Simulation summary

| Compound | Space group | Method | Result |
|---|---|---|---|
| PbRhZrLi | F-43m | MS2 | volume of the conventional unit cell (16 atoms) 274.0 Å³; volume per atom 17.13 Å³ |
| V2TaB2 | Pmc21 | r2SCAN meta-GGA | volume of the conventional unit cell (10 atoms) 107.6 Å³ |